First-principles data

[DFT (r2SCAN)] orthorhombic SrRh₂B₂ (Fddd, No. 70): unit cell volume (Z = 8) = 603.2 Å³
[r2SCAN+D3] CdI2-type titanium(II) chloride: unit cell volume (Z = 1) = 65.04 Å³
[DFT (r2SCAN)] rhombohedral scandium sesquitelluride (Sc₂Te₃) (R-3c, No. 167): cell volume V (hexagonal axes) = 915.5 Å³, number of formula units Z = 6
[DFT-PBEsol] hexagonal SnGe₅ (P6₃mc, No. 186): volume of the conventional unit cell (Z = 2) = 296.5 Å³
[PET-OMat-S (machine-learned potential)] hexagonal Nb₂RuCu₃ (P6₃/mmc, No. 194): unit cell volume (12 atoms) = 171.0 Å³, volume per atom = 14.25 Å³
[PET-OMat-S (machine-learned potential)] orthorhombic K₃TaSe₃Te (Cmc2₁, No. 36): unit-cell volume (32 atoms) = 1151 Å³
[DFT (r2SCAN)] tetragonal IrGa₃ (P4₂/mnm, No. 136): volume of the conventional unit cell = 281.0 Å³, number of atoms in the cell = 16
[r2SCAN+rVV10] triclinic calcium pyrovanadate (Ca₂V₂O₇) (P-1, No. 2): unit cell volume (Z = 2) = 283.4 Å³, volume per atom = 12.88 Å³
[PET-OMat-S (machine-learned potential)] tetragonal triniobium aluminide (Nb₃Al) (P4/mmm, No. 123): volume of the unit cell (4 atoms) = 70.97 Å³, volume per atom = 17.74 Å³
[DFT (r2SCAN)] tetragonal U₄FeSi₃ (I4/mcm, No. 140): unit cell volume (Z = 4) = 599.7 Å³
[DFT-PBEsol] cubic Sr₂InPO₆ (Fm-3m, No. 225): unit cell volume (Z = 4) = 456.1 Å³, volume per atom = 11.40 Å³
[PBEsol+D3(BJ)] monoclinic C₃IN (P2₁/m, No. 11) (remark: doubtful: it relaxed to a cell whose proportions differ from the given one's by over 8%): cell volume V = 196.4 Å³, number of atoms in the cell = 10, volume per atom = 19.64 Å³
[DFT (LDA)] orthorhombic V₂MoSi (Ama2, No. 40): unit cell volume = 206.7 Å³, number of atoms in the cell = 16
[DFT (r2SCAN)] rhombohedral ordered Sc₀.₅Al₀.₅N (R-3m, No. 166): conventional cell volume (hexagonal axes) = 118.2 Å³, number of atoms in the cell = 12
[PET-MAD-S 1.6 (machine-learned potential)] orthorhombic Ni₃AgCuGa₃ (Pmm2, No. 25): volume of the conventional unit cell (Z = 1) = 103.7 Å³
[DFT (r2SCAN)] rhombohedral Hf₂CN (R-3m, No. 166): volume of the unit cell (hexagonal axes) = 144.7 Å³, number of atoms in the cell = 12
[r2SCANh] tetragonal Cu₁₆AuB₁₅S₃₂ (P-4, No. 81): unit cell volume (64 atoms) = 921.6 Å³, volume per atom = 14.40 Å³
[HSEsol] rhombohedral Be₄BO₄N (R3m, No. 160): cell volume (hexagonal axes) = 194.7 Å³, number of formula units Z = 3, volume per atom = 6.490 Å³
[MACE-MPA-0 (machine-learned potential)] orthorhombic Zr₃Ru₂WSi₃ (Amm2, No. 38): volume of the conventional unit cell (Z = 2) = 293.0 Å³
[DFT (r2SCAN)] cubic Hf₃ZrC₄ (Pm-3m, No. 221): unit cell volume = 101.0 Å³, number of formula units Z = 1
[r2SCAN+D4] RbH (P63/mmc): unit cell volume (Z = 2) = 103.7 Å³, volume per atom = 25.93 Å³
[DFT-PBE] cubic diamond (carbon): unit cell volume (8 atoms) = 45.54 Å³
[r2SCAN+rVV10] monoclinic Sr₃RhZn₃ (C2/m, No. 12): volume of the unit cell = 744.2 Å³, number of formula units Z = 4, volume per atom = 26.58 Å³
[r2SCAN+D3(BJ)-ATM] monoclinic Sr₂ZnO₃ (C2/c, No. 15): unit cell volume = 715.6 Å³, number of atoms in the cell = 48
[DFT (r2SCAN)] hexagonal Ta₂PdAl₃ (P6₃/mmc, No. 194): cell volume (Z = 2) = 184.6 Å³
[DFT (r2SCAN)] theta-Ni2Si (P63/mmc): unit cell volume = 63.90 Å³, number of formula units Z = 2
[DFT (r2SCAN)] Zn2MoO5 (Immm): unit cell volume (Z = 2) = 202.2 Å³
[DFT-PBE] WMoCo6 (P4/mmm) (remark: doubtful): unit cell volume = 92.24 Å³, number of formula units Z = 1
[DFT (r2SCAN)] La7As2Se6 (Fm-3m): conventional cell volume = 1840 Å³, number of formula units Z = 4, volume per atom = 30.66 Å³
[hybrid DFT (HSE06)] Pt2P3N (P21): volume of the unit cell = 166.8 Å³, number of atoms in the cell = 12
[rSCAN] HfNbZn2 (Fm-3m): volume of the conventional unit cell (Z = 4) = 268.1 Å³
[PET-OMAD-S (machine-learned potential)] Au (Fm-3m): unit-cell volume (4 atoms) = 67.75 Å³